Calculated properties

In3CrO6 [R-3], at 600 K by r²SCAN+U → ω at 50% κ_ph accumulation (100 nm grains) 71 cm⁻¹, ω at 90% κ_ph accumulation (100 nm grains) 160 cm⁻¹
InAl2Te3 [C2/m] by r²SCAN+D3(BJ) → mean nearest-neighbour (NN) distance of indium for a coordination number of 4 2.807 Å
amorphous HfAl2O5, Ca on Hf's site by DFT-HSE06 (remark: this method missed its lab check; a learned potential made the glass; only 2 of 6 sites gave a value) → standard deviation over sites of the vertical charge transition level above the VBM, charge -2 to -1 0.10 eV
xilingolite (Pb3Bi2S6) by r²SCAN+rVV10 → E_hull 4 meV atom⁻¹, atomisation energy per atom 3.56 eV/atom, mass density 7.10 g/cm³, ΔH_f (incl. SOC) -0.447 eV/atom; vs measured: density 7.07 g/cm³ (xilingolite, calculated from measured cell, X-ray cell)
trigonal palladium aluminum protactinium oxide PdAlPaO6 [P312] by r²SCAN + SOC → valence-band spin splitting Δ_v 12 meV, conduction-band spin splitting 43 meV
orthorhombic rubidium magnesium arsenide Rb2Mg5As4 [Cmcm], C incorporated on the As sublattice, site 8g at 0.16 0.75 0.25 by DFT-HSE06 (remark: further charges may be stable) → (0/+1) CTL above the VBM 0.13 eV, (0/+1) CTL below the CBM 1.97 eV, (-1/0) CTL above the VBM 0.53 eV, (-1/0) CTL below the CBM 1.57 eV
orthorhombic intermetallic CrRh2Ir [Ama2] by r²SCAN + SOC → anisotropy constant K 2.11 MJ/m³, magnetic anisotropy energy (MAE) 0.72 meV per magnetic atom
tetragonal intermetallic YRh4ZnGa2 [P4/mmm] by DFT-r2SCAN → average net Bader charge per Y atom 1.61 e, average net Bader charge per Rh atom -0.72 e, average net Bader charge per Zn atom 0.47 e, average net Bader charge per Ga atom 0.40 e
orthorhombic MgMn3STe3 [Amm2] by DFT-r2SCAN (remark: not the ground state) → E_form -0.8 eV/atom
tetragonal Sr3GeO5 [I4cm] by DFT-r2SCAN → frequency of the strongest Raman-active phonon 788 cm⁻¹, percentage of the total Raman spectral area in the strongest line 45, scattering efficiency of the strongest Raman line 110 ×10⁻⁹ per cm per sr, total Raman scattering efficiency S 240 ×10⁻⁹ per cm per sr, average electronic contribution to the dielectric constant 3.41
trigonal intermetallic ScMgNi5 [P3m1] by DFT-r2SCAN → E_form -0.3 eV/atom
cubic TaP2O7 [Pa-3] by DFT-r2SCAN → average Bader volume of Ta 10.6 Å³, average Bader volume of P 2.7 Å³, average Bader volume of O 17.2 Å³